Calculated properties

formula; symmetry; method; result
SiP; P63/mmc; r²SCAN; volume of the unit cell (Z = 4) 171.7 Å³
cubic titanium trialuminide; -; HISS+SOC; "cell volume V 61.30 Å³; number of formula units Z 1"
ZrSiC₂; P3m1, trigonal; r²SCAN; "unit cell volume 106.8 Å³; number of formula units Z 2"
CuPt-ordered Ga₀.₅Al₀.₅As; -; PBEsol; conventional cell volume (hexagonal axes, 12 atoms) 274.0 Å³
WC-type niobium mononitride; -; r²SCAN; conventional cell volume (Z = 1) 21.72 Å³
ordered Na₀.₅Li₀.₅Ta₀.₇₅Nb₀.₂₅O₃; R3, rhombohedral; MACE-MPA-0 (machine-learned potential); "cell volume V (hexagonal axes) 706.0 Å³; number of atoms in the cell 60"
YPd2Zn; Fm-3m; PET-OMAD-S (machine-learned potential); "conventional cell volume 274.7 Å³; number of atoms in the cell 16"
GaAl₂Ge; R3m, rhombohedral; r2SCAN+SOC; "unit cell volume (hexagonal axes) 225.9 Å³; number of atoms in the cell 12; volume per atom 18.83 Å³"